DFT results

PdGa2Al8 in C2/m | r2SCAN meta-GGA | volume of the unit cell (22 atoms) 347.4 Å³
ZrSn2S3Se3 in P3m1 | rVV10 | volume of the unit cell 225.6 Å³ | number of formula units Z 1
Y2AsPo5 in Amm2, orthorhombic | r2SCAN+rVV10 | volume of the unit cell 501.1 Å³ | number of formula units Z 2
Rh2RuCo3 in R32, rhombohedral | r2SCAN meta-GGA | volume of the unit cell (hexagonal axes, 18 atoms) 227.2 Å³ | volume per atom 12.62 Å³
Si in P21/m, monoclinic | DFT (PBEsol) | volume of the unit cell (10 atoms) 205.9 Å³
pyrite-type MnSe2 | HSE06 hybrid DFT | volume of the unit cell 268.6 Å³ | number of formula units Z 4
Ru5Ag2 in I4/mmm, tetragonal | PET-MAD-S 1.6 (machine-learned potential) | volume of the unit cell 204.2 Å³ | number of atoms in the cell 14
Sn2GeZnO4 in Pm, monoclinic | r2SCAN+rVV10 | volume of the unit cell (Z = 1) 135.3 Å³
SnSi3CGe3 in R3m | r2SCAN meta-GGA | volume of the unit cell (hexagonal axes, Z = 3) 478.3 Å³
AuLiH2S2 in Pm, monoclinic | r2SCAN meta-GGA | volume of the unit cell 98.34 Å³ | number of atoms in the cell 6
Ti3Zr2Si4 in P21/c, monoclinic | PET-OMAD-S (machine-learned potential) | volume of the unit cell 285.6 Å³ | number of atoms in the cell 18
Rb2ClBr in P4/mmm | DFT-LDA | volume of the unit cell 139.5 Å³ | number of formula units Z 1 | volume per atom 34.87 Å³
2MC-Sb5O7I | BEEF-vdW | volume of the unit cell (Z = 4) 1146 Å³
Zn3Co in I4/mmm, tetragonal | r2SCAN meta-GGA | volume of the unit cell (8 atoms) 101.7 Å³
Ta2NbHfC4 in P-1, triclinic | DFT (PBEsol) | volume of the unit cell (8 atoms) 89.92 Å³ | volume per atom 11.24 Å³
Ni3Sr4As in Pmm2, orthorhombic | r2SCAN meta-GGA | volume of the unit cell 211.1 Å³ | number of formula units Z 1